Simulation summary

Crystal & Symmetry & System & Method & Remark & Result \\
\hline
RbLaSe4 & P4/nbm & - & r2SCAN with spin–orbit coupling & - & SOC-induced valence-band spin splitting 0.00 meV; coefficient α of the SOC-induced valence-band spin splitting 0.00 eV Å; conduction-band spin splitting Δc 0.00 meV; spin-splitting coefficient αCB 0.00 eV Å \\
P4/mbm Hf3Si2(100) on P-6m2 WC(10-11) & - & - & r2SCAN+rVV10 & - & ideal work of separation (W_sep) 4.31 J m-2; minimum distance across the interface d_min 2.08 Å; contact potential difference -0.743 eV \\
Sc2SbSe & P-6m2 & - & r²SCAN & - & 11 component of the elastic stiffness tensor in Voigt notation 117 GPa; 12 component of the elastic stiffness tensor in Voigt notation 39.1 GPa; 13 component of the elastic stiffness tensor in Voigt notation 56.0 GPa; 33 component of the elastic stiffness tensor in Voigt notation 148 GPa; 44 component of the elastic stiffness tensor in Voigt notation 62.3 GPa \\
trigonal ordered Sn₀.₅Si₀.₅Pb₃ & No. 156 & - & AM05 & doubtful: it includes the strain energy of another functional's geometry & E_f 0.35 eV per atom \\
orthorhombic cadmium germanium nitride & No. 33 & (010) surface, outermost layer N, subsurface CdGe, from the bulk band edges & HSE06 & - & surface ionization potential 6.59 eV \\
orthorhombic LaAu₃In & No. 63 & - & r²SCAN & - & La-site Vzz -4.32 ×10²¹ V/m²; magnitude of the La quadrupole coupling constant 21.5 MHz; position of the highest-frequency peak in the lanthanum NQR spectrum 4.58 MHz; In-site Vzz -9.34 ×10²¹ V/m²; asymmetry parameter of the electric field gradient at In 0.14 \\
TaMoN in contact with diamond(001) & - & - & r²SCAN & - & specific interfacial energy 3.56 J m-2 \\
orthorhombic CaTi₂O₅ & No. 63 & - & HSEsol & - & V/N 11.4 A^3/atom \\